Simulation summary

Within Boltzmann equation in r²SCAN, GeSe2 [Fd-3m] is found to have a proportion of the phonon thermal conductivity due to interband tunnelling at 300 K in r2SCAN of 11.38 % and a mean relative phonon linewidth at 300 K (r2SCAN) of 4.0 %.